Calculated properties

When a H<sub>i</sub> center in ferroelectric SrBi<sub>2</sub>Ta<sub>2</sub>O<sub>9</sub> is calculated with r²SCAN with HSE06 band edges (remark: further charges may be stable), the (+/−) charge transition level above the VBM is 3.74 eV and the (+/−) charge transition level below the CBM is 0.01 eV.

When C<sub>11</sub>H<sub>11</sub>N<sub>5</sub>O<sub>4</sub> (space group P-1) is calculated with r²SCAN+rVV10, the Pugh's ductility index (B/G) is 2.70, the longitudinal speed of sound is 3.87 km s⁻¹, the transverse wave speed c<sub>T</sub> is 1.93 km s⁻¹, the average sound speed v<sub>avg</sub> is 2.16 km s⁻¹, the Debye temperature is 307 K and the glass limit of κ<sub>lat</sub> is 0.98 W m⁻¹ K⁻¹.

We ran r²SCAN+rVV10 on KBa3NpS6 (space group R-3c) and found that its average QTAIM charge of K is 0.79 e, its average QTAIM charge of Ba is 1.50 e, its average QTAIM charge of Np is 2.00 e and its average QTAIM charge of S is -1.21 e.

When Ni<sub>6</sub>Cu<sub>5</sub>In (space group P2/m) is calculated with DFT (r2SCAN), the (ρλ)_max (worst transport axis) is 13.0 ×10⁻¹⁶ Ω m².

When Bi<sub>4</sub>MgTe<sub>7</sub> (space group P-3m1) is calculated with DFT (r2SCAN), the r2SCAN electron-phonon coupling constant λ at a doping of 0.05 electrons per atom is 1.103, the logarithmic average phonon frequency ω<sub>log</sub> at a doping of 0.05 electrons per atom in r2SCAN is 5.2 meV, the anisotropic T<sub>c</sub> at a doping of 0.05 electrons per atom (r2SCAN) is 6.7 K and the T<sub>c</sub> at 0.05 e/atom electron doping (r2SCAN) is 5.3 K.

We ran DFT (r2SCAN) on PbV<sub>2</sub>O<sub>6</sub> (space group C2/m) (remark: without LO-TO splitting) and found that its highest-frequency Γ mode without LO–TO splitting is 978 cm^-1.

When the C<sub>4</sub>H<sub>20</sub>MnN<sub>4</sub>O<sub>18</sub>V<sub>6</sub>(010) surface (space group P-1) (outermost layer O, subsurface H and OH<sub>2</sub>) is calculated with r²SCAN+U+rVV10, the O surface-atom displacement along the outward normal, referenced to the slab center is 0.07 Å.

We ran DFT (r2SCAN) on amorphous Ge2Sm2O7 on GaN (remark: a learned potential made the glass) and found that its mass density of the insulator is 5.545 g/cc and its gate dielectric optical permittivity ε<sub>opt</sub> is 3.304.

When Ni5Ge3 (space group C2/c) is calculated with DFT-PBEsol, the total magnetic moment per atom is 0.00 μ_B/atom.

When CoGaF<sub>5</sub> (space group C2/c) is calculated with r²SCAN+U, the volume per atom is 12.1 Å³ per atom.

When the DyIrIn(11-20) surface (space group P-62m) (slab: large) is calculated with RPBE, the RPBE adsorption energy of C is 1.56 eV.

When Sc6MgIn (space group P4/mmm) is calculated with DFT (r2SCAN), the lightness in the CIE L*a*b* color space is 76, the CIELAB a* is 7, the b* (CIELAB color) is 12 and the C* is 13.

We ran r²SCAN+rVV10 on the CsCl-type ErMg(110)/cubic SiGe(110) interface and found that its shortest nearest-neighbor distance across the interface is 2.73 Å and its interface dipole (ID) is -1.13 eV.

We ran r²SCAN + SOC on Cs<sub>2</sub>RbCa<sub>2</sub>F<sub>7</sub> (space group I4/mmm) and found that its r2SCAN gap with SOC is 7.12 eV.

We ran Boltzmann equation in PET-MAD, on a structure that the potential relaxed and DFT didn't on CuScSe<sub>2</sub> (space group R3m) (temperature: 300) and found that its Tr(κ<sub>L</sub>)/3 at 300 K (BTE, ML interatomic potential) is 3.26 W m⁻¹ K⁻¹, its MLIP-BTE lattice thermal conductivity κ<sub>L</sub> in the best-conducting direction at 300 K is 3.45 W m⁻¹ K⁻¹, its lowest directional lattice thermal conductivity at 300 K from the Boltzmann transport equation with a machine-learning interatomic potential is 2.90 W m⁻¹ K⁻¹, its ratio of largest to smallest principal lattice thermal conductivity at 300 K from the phonon Boltzmann equation with a machine-learnt potential is 1.19, its average lattice thermal conductivity without isotope scattering at 300 K from the Boltzmann transport equation with a machine-learned interatomic potential is 3.28 W m⁻¹ K⁻¹ and its average phonon linewidth as a percentage of frequency at 300 K from a BTE calculation with a machine learning potential (MLP) is 4.60 %.

We ran DFT (r2SCAN) on ScNbCoRu (space group F-43m) and found that its average QTAIM charge of Sc is 1.51 e, its average QTAIM charge of Nb is 0.93 e, its average QTAIM charge of Co is -0.78 e and its average QTAIM charge of Ru is -1.66 e.